1. orthorhombic ScAlN2(010)/cubic Ir(100) interface: r2SCAN+rVV10 (remark: an idealized interface; this method failed its lab check) ion-clamped inverse interfacial capacitance C_i⁻¹ -1.2 m²/F, additional equivalent oxide thickness (EOT) with clamped ions -0.4 Å
2. Pm-3m BaZrO3(100) on I41/amd Mo2N(001): r2SCAN+rVV10 (remark: carriers leaked into the film; an idealized interface; this method failed its lab check) ion-clamped inverse interfacial capacitance C_i⁻¹ -2.2 m²/F, additional equivalent oxide thickness (EOT) with clamped ions -0.7 Å